| formula | symmetry | method | remark | result |
|---|---|---|---|---|
| Sc₅SbTe₄ | R3̄m, #166 | r2SCAN, from the optical spectrum | - | intraband plasma energy ħω_p 2.99 eV |
| Sc₃NiSi₃ | C2/m, #12 | r²SCAN | - | % change in a per 1% change in cell volume 0.33; axial strain ε_b (%) at a volume strain of 1% 0.33; percent change in lattice parameter c per 1% change in volume 0.35 |
| Li2InAsI6 | R-3 | LDA | doubtful: it includes the strain energy of another functional's geometry | enthalpy of formation -0.95 eV atom⁻¹ |
| Hf₃VTe₈ | R3̄m, #166 | r2SCAN+rVV10 | - | density of states at the Fermi level with spin-orbit coupling 0.39 per eV per atom |